Computed values

Compound, Space group, Functional, Result
gadolinium zinc silicide (Gd4Zn3Si5), "P-6m2, hexagonal", PBE+U, conventional cell volume (Z = 1) 239.8 Å³; volume per atom 19.98 Å³
Li2TaNbO6, R3, PBE, volume of the conventional unit cell (hexagonal axes) 325.5 Å³; number of atoms in the cell 30
TaSi5Ge6, C222, r2SCAN, unit cell volume 531.3 Å³; number of atoms in the cell 24
Na4Ag2Br5Cl, Cmmm, PBEsol, cell volume V (24 atoms) 581.0 Å³
nickel rhodium zinc boride (NiRh5Zn2B2), "P4/mbm, tetragonal", r2SCAN, cell volume 242.0 Å³; number of formula units Z 2; volume per atom 12.10 Å³
RbAlSe2, C2/c, r2SCAN, volume of the unit cell (Z = 4) 511.9 Å³
W3Si5C8, "P3m1, trigonal", PET-OMat-S (machine-learned potential), cell volume V 182.8 Å³; number of atoms in the cell 16
B1 NaBr, -, TPSS, cell volume (8 atoms) 217.2 Å³
rubidium sodium gold antimonide (Rb3Na2AuSb2), "R-3m, rhombohedral", PET-MAD-S 1.6 (machine-learned potential), conventional cell volume (hexagonal axes) 816.5 Å³; number of atoms in the cell 24
SnLa4PTe2, "P2/m, monoclinic", PBEsol, volume of the conventional unit cell (8 atoms) 252.9 Å³
Sr2OsO6, Fm-3m, PBE, cell volume 505.8 Å³; number of formula units Z 4
Ba7GeN6, "Pbcn, orthorhombic", r2SCAN, conventional cell volume (56 atoms) 1234 Å³; volume per atom 22.04 Å³